Computed values

r2SCAN meta-GGA run on CaGaN (space group No. 129) finished: unscreened plasma energy of free electrons = 4.22 eV, least unscreened plasma energy over polarisations = 1.92 eV, lowest plasmon = 12.58 eV, interband onset = 0.52 eV, sunlight absorbed by an opaque piece = 53 %, daylight through a 10 nm film = 61 %
r2SCAN meta-GGA run on MgPtGa6 (space group No. 12) finished: unscreened plasma energy of free electrons = 6.03 eV, least unscreened plasma energy over polarisations = 5.55 eV, lowest plasmon = 13.94 eV, plasmonic quality −ε1/ε2 at 633 nm = 0.48, sunlight absorbed by an opaque piece = 26 %, daylight through a 10 nm film = 14 %
r2SCAN meta-GGA run on Sr2Pd3Ga4Al (space group No. 115) finished: unscreened plasma energy of free electrons = 4.77 eV, least unscreened plasma energy over polarisations = 3.09 eV, lowest plasmon = 12.59 eV, plasmonic quality −ε1/ε2 at 633 nm = 1.1, sunlight absorbed by an opaque piece = 30 %, daylight through a 10 nm film = 38 %
r2SCAN meta-GGA run on Ag6InGa (space group No. 148) finished: unscreened plasma energy of free electrons = 6.20 eV, least unscreened plasma energy over polarisations = 5.91 eV, plasmonic quality −ε1/ε2 at 633 nm = 1.4, sunlight absorbed by an opaque piece = 23 %, daylight through a 10 nm film = 29 %, width of hyperbolic range = 0.00 eV
r2SCAN meta-GGA run on Sc5MgZn6 (space group No. 71) finished: unscreened plasma energy of free electrons = 3.56 eV, least unscreened plasma energy over polarisations = 3.05 eV, lowest plasmon = 13.40 eV, sunlight absorbed by an opaque piece = 45 %, daylight through a 10 nm film = 28 %, width of hyperbolic range = 0.00 eV
r2SCAN meta-GGA run on TaNiRhIr (space group No. 47) finished: unscreened plasma energy of free electrons = 4.13 eV, least unscreened plasma energy over polarisations = 3.59 eV, lowest plasmon = 9.53 eV, sunlight absorbed by an opaque piece = 41 %, daylight through a 10 nm film = 9 %, width of hyperbolic range = 0.00 eV
r2SCAN meta-GGA run on Ba2PdSn6 (space group No. 164) finished: unscreened plasma energy of free electrons = 3.80 eV, least unscreened plasma energy over polarisations = 3.23 eV, lowest plasmon = 11.46 eV, plasmonic quality −ε1/ε2 at 633 nm = 0.16, sunlight absorbed by an opaque piece = 39 %, daylight through a 10 nm film = 23 %
r2SCAN meta-GGA run on Mg5Rh3 (space group No. 65) finished: unscreened plasma energy of free electrons = 3.75 eV, least unscreened plasma energy over polarisations = 2.95 eV, lowest plasmon = 14.15 eV, plasmonic quality −ε1/ε2 at 633 nm = 0.52, sunlight absorbed by an opaque piece = 36 %, daylight through a 10 nm film = 31 %
r2SCAN meta-GGA run on Co2AlB2 (space group No. 127) finished: unscreened plasma energy of free electrons = 3.09 eV, lowest plasmon = 23.75 eV, plasmonic quality −ε1/ε2 at 633 nm = 0.00, sunlight absorbed by an opaque piece = 49 %, daylight through a 10 nm film = 43 %, mean interband ε2 from 800 to 2500 nm = 34
r2SCAN+rVV10 run on Sr6Bi2ON (space group No. 225) finished: unscreened plasma energy of free electrons = 2.82 eV, lowest plasmon = 10.17 eV, sunlight absorbed by an opaque piece = 70 %, daylight through a 10 nm film = 76 %, mean interband ε2 from 800 to 2500 nm = 4.5
r2SCAN meta-GGA run on HfZr4Zn3 (space group P4/mmm) finished: unscreened plasma energy of free electrons = 3.06 eV, least unscreened plasma energy over polarisations = 1.37 eV, lowest plasmon = 15.64 eV, sunlight absorbed by an opaque piece = 44 %, daylight through a 10 nm film = 21 %, width of hyperbolic range = 0.00 eV
r2SCAN meta-GGA run on Cr2MnAl (space group P4mm) finished: unscreened plasma energy of free electrons = 3.48 eV, least unscreened plasma energy over polarisations = 2.23 eV, lowest plasmon = 17.11 eV, sunlight absorbed by an opaque piece = 50 %, daylight through a 10 nm film = 23 %, width of hyperbolic range = 0.00 eV
r2SCAN meta-GGA run on RuRh9Pt2 (space group P4/mmm) finished: unscreened plasma energy of free electrons = 7.33 eV, least unscreened plasma energy over polarisations = 6.40 eV, lowest plasmon = 8.96 eV, plasmonic quality −ε1/ε2 at 633 nm = 1.1, sunlight absorbed by an opaque piece = 17 %, daylight through a 10 nm film = 10 %
r2SCAN meta-GGA run on W3Al2Si4 (space group No. 5) finished: unscreened plasma energy of free electrons = 2.82 eV, least unscreened plasma energy over polarisations = 2.11 eV, lowest plasmon = 21.63 eV, sunlight absorbed by an opaque piece = 56 %, daylight through a 10 nm film = 23 %, width of hyperbolic range = 0.00 eV
r2SCAN meta-GGA run on Pt6Cu5Sn (space group No. 71) finished: unscreened plasma energy of free electrons = 5.92 eV, least unscreened plasma energy over polarisations = 5.40 eV, plasmonic quality −ε1/ε2 at 633 nm = 0.17, sunlight absorbed by an opaque piece = 35 %, daylight through a 10 nm film = 24 %, width of hyperbolic range = 0.00 eV
r2SCAN meta-GGA run on Hf4Pd15Au (space group No. 123) finished: unscreened plasma energy of free electrons = 3.48 eV, least unscreened plasma energy over polarisations = 2.34 eV, lowest plasmon = 9.48 eV, sunlight absorbed by an opaque piece = 46 %, daylight through a 10 nm film = 10 %, width of hyperbolic range = 0.00 eV
r2SCAN meta-GGA run on orthorhombic CoTe2 finished: unscreened plasma energy of free electrons = 3.19 eV, least unscreened plasma energy over polarisations = 2.93 eV, lowest plasmon = 18.70 eV, sunlight absorbed by an opaque piece = 51 %, daylight through a 10 nm film = 27 %, width of hyperbolic range = 0.00 eV
r2SCAN meta-GGA run on Cs7Au5H2 (space group No. 71) finished: unscreened plasma energy of free electrons = 1.72 eV, least unscreened plasma energy over polarisations = 1.03 eV, lowest plasmon = 6.30 eV, sunlight absorbed by an opaque piece = 77 %, daylight through a 10 nm film = 89 %, width of hyperbolic range = 0.00 eV
r2SCAN meta-GGA run on Ba3Cu2Sn7 (space group No. 65) finished: unscreened plasma energy of free electrons = 3.47 eV, least unscreened plasma energy over polarisations = 2.37 eV, lowest plasmon = 11.47 eV, plasmonic quality −ε1/ε2 at 633 nm = 0.37, sunlight absorbed by an opaque piece = 36 %, daylight through a 10 nm film = 28 %
r2SCAN meta-GGA run on Mg3Rh2Sn2 (space group R-3m) finished: unscreened plasma energy of free electrons = 5.47 eV, least unscreened plasma energy over polarisations = 2.05 eV, lowest plasmon = 14.39 eV, sunlight absorbed by an opaque piece = 41 %, daylight through a 10 nm film = 27 %, width of hyperbolic range = 0.54 eV
r2SCAN meta-GGA run on Ti2BiAs (space group P63/mmc) finished: unscreened plasma energy of free electrons = 2.16 eV, lowest plasmon = 17.92 eV, sunlight absorbed by an opaque piece = 47 %, daylight through a 10 nm film = 22 %, width of hyperbolic range = 0.00 eV, mean interband ε2 from 800 to 2500 nm = 34
r2SCAN meta-GGA run on LaNiPdZn (space group R3m) finished: unscreened plasma energy of free electrons = 4.19 eV, least unscreened plasma energy over polarisations = 3.11 eV, lowest plasmon = 8.64 eV, plasmonic quality −ε1/ε2 at 633 nm = 0.24, sunlight absorbed by an opaque piece = 39 %, daylight through a 10 nm film = 25 %
r2SCAN+rVV10 run on CaSn2Bi (space group No. 123) finished: unscreened plasma energy of free electrons = 7.35 eV, least unscreened plasma energy over polarisations = 6.67 eV, lowest plasmon = 12.83 eV, plasmonic quality −ε1/ε2 at 633 nm = 1.3, sunlight absorbed by an opaque piece = 20 %, daylight through a 10 nm film = 21 %
r2SCAN meta-GGA run on Sc6RuPd (space group No. 139) finished: unscreened plasma energy of free electrons = 2.91 eV, least unscreened plasma energy over polarisations = 1.93 eV, lowest plasmon = 12.38 eV, sunlight absorbed by an opaque piece = 46 %, daylight through a 10 nm film = 36 %, width of hyperbolic range = 0.00 eV
r2SCAN meta-GGA run on Ta12P7 (space group No. 174) finished: unscreened plasma energy of free electrons = 1.65 eV, least unscreened plasma energy over polarisations = 1.43 eV, lowest plasmon = 22.04 eV, plasmonic quality −ε1/ε2 at 633 nm = 0.00, sunlight absorbed by an opaque piece = 39 %, daylight through a 10 nm film = 18 %
r2SCAN meta-GGA run on Rh2CuGe (space group No. 123) finished: unscreened plasma energy of free electrons = 3.74 eV, least unscreened plasma energy over polarisations = 3.47 eV, lowest plasmon = 19.75 eV, sunlight absorbed by an opaque piece = 45 %, daylight through a 10 nm film = 22 %, width of hyperbolic range = 0.00 eV
r2SCAN meta-GGA run on V2Co2Rh (space group No. 127) finished: unscreened plasma energy of free electrons = 3.23 eV, least unscreened plasma energy over polarisations = 2.54 eV, lowest plasmon = 11.13 eV, sunlight absorbed by an opaque piece = 36 %, daylight through a 10 nm film = 8 %, width of hyperbolic range = 0.00 eV
r2SCAN meta-GGA run on BaCaPd2Ga2 (space group P-3m1) finished: unscreened plasma energy of free electrons = 4.54 eV, least unscreened plasma energy over polarisations = 1.58 eV, lowest plasmon = 6.53 eV, plasmonic quality −ε1/ε2 at 633 nm = 1.1, sunlight absorbed by an opaque piece = 34 %, daylight through a 10 nm film = 46 %
r2SCAN meta-GGA run on Sr2CaPdPt8 (space group No. 166) finished: unscreened plasma energy of free electrons = 3.34 eV, least unscreened plasma energy over polarisations = 2.39 eV, plasmonic quality −ε1/ε2 at 633 nm = 0.40, sunlight absorbed by an opaque piece = 37 %, daylight through a 10 nm film = 23 %, width of hyperbolic range = 0.00 eV
r2SCAN meta-GGA run on YPt2In2 (space group No. 164) finished: unscreened plasma energy of free electrons = 4.89 eV, least unscreened plasma energy over polarisations = 4.30 eV, lowest plasmon = 11.45 eV, plasmonic quality −ε1/ε2 at 633 nm = 0.03, sunlight absorbed by an opaque piece = 45 %, daylight through a 10 nm film = 22 %
r2SCAN meta-GGA run on AgAu5Ge (space group P4/mmm) finished: unscreened plasma energy of free electrons = 7.50 eV, least unscreened plasma energy over polarisations = 7.34 eV, plasmonic quality −ε1/ε2 at 633 nm = 1.3, sunlight absorbed by an opaque piece = 25 %, daylight through a 10 nm film = 35 %, width of hyperbolic range = 0.00 eV
r2SCAN meta-GGA run on Zr4CP2N (space group No. 164) finished: unscreened plasma energy of free electrons = 3.67 eV, least unscreened plasma energy over polarisations = 2.31 eV, lowest plasmon = 19.15 eV, sunlight absorbed by an opaque piece = 48 %, daylight through a 10 nm film = 27 %, width of hyperbolic range = 0.06 eV